formula	space group	method	result
Au4In3Sb	Pmm2	r²SCAN	product of resistivity and electron mean free path along the least favourable axis 18.0 ×10⁻¹⁶ Ω m²
Li<sub>4</sub>RhIrGa<sub>2</sub>	#115	r²SCAN	product of resistivity and electron mean free path along the least favourable axis 12.7 ×10⁻¹⁶ Ω m²
Ti<sub>3</sub>VIn<sub>2</sub>	#164	r²SCAN	product of resistivity and electron mean free path along the least favourable axis 30.2 ×10⁻¹⁶ Ω m²; spin polarization of the current -58 %
HfMoAl	Pnma	r²SCAN	product of resistivity and electron mean free path along the least favourable axis 28.9 ×10⁻¹⁶ Ω m²
Sr<sub>2</sub>Bi<sub>3</sub>	#71	r2SCAN+rVV10	product of resistivity and electron mean free path along the least favourable axis 145 ×10⁻¹⁶ Ω m²
Sc<sub>8</sub>RuSn<sub>2</sub>	#71	r²SCAN	product of resistivity and electron mean free path along the least favourable axis 35.4 ×10⁻¹⁶ Ω m²; spin polarization of the current 11 %
Ca<sub>2</sub>Zn<sub>4</sub>InGe<sub>3</sub>	#115	r²SCAN	product of resistivity and electron mean free path along the least favourable axis 193 ×10⁻¹⁶ Ω m²
Y<sub>2</sub>IrB<sub>6</sub>	#55	r²SCAN	product of resistivity and electron mean free path along the least favourable axis 40.4 ×10⁻¹⁶ Ω m²
CaPd<sub>2</sub>As<sub>2</sub>	#123	r²SCAN	product of resistivity and electron mean free path along the least favourable axis 18.5 ×10⁻¹⁶ Ω m²
Y<sub>6</sub>Te<sub>2</sub>S	#12	r2SCAN+rVV10	product of resistivity and electron mean free path along the least favourable axis 52.4 ×10⁻¹⁶ Ω m²
Nb<sub>2</sub>NiAu	#123	r²SCAN	product of resistivity and electron mean free path along the least favourable axis 14.4 ×10⁻¹⁶ Ω m²
La<sub>2</sub>AgZn<sub>16</sub>	#160	r²SCAN	product of resistivity and electron mean free path along the least favourable axis 22.3 ×10⁻¹⁶ Ω m²